Calculated properties

According to r²SCAN+rVV10, monoclinic Ta2IrS6 in C2/m, no. 12 has a ħω_p of 2.42 eV, an rms Fermi velocity ⟨v_F²⟩^(1/2) of 4.15 ×10⁵ m/s, a ρ·λ of 37.3 ×10⁻¹⁶ Ω m², a minimum plasma energy ħω_p of 0.31 eV, a max. plasma freq. of 4.14 eV and a best-axis ρλ of 13.1 ×10⁻¹⁶ Ω m².
According to r²SCAN+rVV10, AgInGeS4 in I-4 has a net magnetic moment μ of 0.00 Bohr magnetons per atom.
At the r²SCAN level, trigonal SrPtAsO6 in P312, no. 149 shows a ħω_p of 0.58 eV, an rms Fermi velocity ⟨v_F²⟩^(1/2) of 0.76 ×10⁵ m/s, a ρ·λ of 117 ×10⁻¹⁶ Ω m², a minimum plasma energy ħω_p of 0.41 eV, a max. plasma freq. of 0.64 eV and a best-axis ρλ of 98.2 ×10⁻¹⁶ Ω m².
According to HSE06, trigonal CaBr2·6H2O in P321, no. 150 has an electronic dielectric constant of 2.52, an index of refraction of 1.59, an optical anisotropy Δn of 0.047, a below-gap reflectance of 0.051 and an electronic part of the polarisability (αel) of 17.6 Å³ per formula unit.
At the r²SCAN shifted to the HSE06 gap level, triclinic ZnAuO2 in P-1, no. 2 shows a long-wavelength limit of the optical refractive index n∞ of 2.54, an electronic dielectric constant of 6.43, a 589 nm refractive index of 2.83, a birefringence Δn at long wavelengths of 0.406, a birefringence at 589 nm of 0.787 and a direct absorption edge (α = 1 μm⁻¹) of 2.15 eV.
At the r²SCAN+U level, rhombohedral NiTeF6 in R-3, no. 148 shows a 2p orbital population per F atom (occupied states) of 5.6 and an occupied F 2p band center relative to the valence band maximum of -4.07 eV.
At the PET-OMat-S (machine-learned potential) level, tetragonal Rb2PBr5 in I4mm, no. 107 shows a B0 of 9 GPa.
At the r²SCAN with HSE06 band edges level, a Sn-on-Bi antisite defect in cubic Bi12SnO20 in I23, no. 197 shows a (+1/-1) transition level above the valence band of 2.13 eV and a (+1/-1) transition level below the conduction band of 1.38 eV.
At the r²SCAN+U level, BaFe(PO4)(OH) in P212121 shows a crystallographic density Dx of 4.56 g/cc.
In the lab, CsGe (cubic, P-43n) shows a density of 4.28 g/cm³. According to r²SCAN, tetragonal CsGe in I4_1/acd, no. 142 has a ΔE_hull of 12 meV/atom, a cohesive energy (E_coh) of 2.59 eV/atom and a crystallographic density Dx of 4.37 g/cc.
At the r²SCAN shifted to the HSE06 gap level, orthorhombic AgPtGaO4 in Imma, no. 74 shows a long-wavelength limit of the optical refractive index n∞ of 2.41, an electronic dielectric constant of 5.79, a 589 nm refractive index of 2.59, a birefringence Δn at long wavelengths of 0.172, a birefringence at 589 nm of 0.193 and a direct absorption edge (α = 1 μm⁻¹) of 2.68 eV.
At the r²SCAN with HSE06 band edges level, an interstitial H atom in tetragonal cadmium germanium nitride (CdGeN2) in I-42d, no. 122 shows a (+1/0) donor level above the valence band of 2.01 eV and a (+1/0) donor level below the conduction band of 0.02 eV.